compound; space group; case; theory; result
brownmillerite Al₂Ca₂O₅; -; free carriers (electrons); r²SCAN+SOC; "Seebeck coefficient S at T = 300 K and doping concentration 1e+18 cm⁻³ -402 μV/K; Seebeck coefficient S at T = 300 K and doping concentration 1e+19 cm⁻³ -211 μV/K; Seebeck coefficient S at T = 300 K and doping concentration 1e+20 cm⁻³ -68 μV/K"
LaAlTeO6; P-31c; electrons; r²SCAN+SOC; "Seebeck coefficient S at T = 300 K and doping concentration 1e+18 cm⁻³ -452 μV/K; Seebeck coefficient S at T = 300 K and doping concentration 1e+19 cm⁻³ -259 μV/K; Seebeck coefficient S at T = 300 K and doping concentration 1e+20 cm⁻³ -101 μV/K; Seebeck coefficient S at T = 300 K and doping concentration 1e+21 cm⁻³ -25 μV/K"
PbSr₂O₄; Pbam, No. 55; free carriers (electrons); HSE06+SOC; "Seebeck coefficient S at T = 300 K and doping concentration 1e+18 cm⁻³ -376 μV/K; Seebeck coefficient S at T = 300 K and doping concentration 1e+19 cm⁻³ -189 μV/K; Seebeck coefficient S at T = 300 K and doping concentration 1e+20 cm⁻³ -57 μV/K"
Bi6MoO12; R-3; holes; r²SCAN+SOC; "Seebeck coefficient S at T = 300 K and doping concentration 1e+18 cm⁻³ 542 μV/K; Seebeck coefficient S at T = 300 K and doping concentration 1e+19 cm⁻³ 347 μV/K; Seebeck coefficient S at T = 300 K and doping concentration 1e+20 cm⁻³ 172 μV/K; Seebeck coefficient S at T = 300 K and doping concentration 1e+21 cm⁻³ 66 μV/K"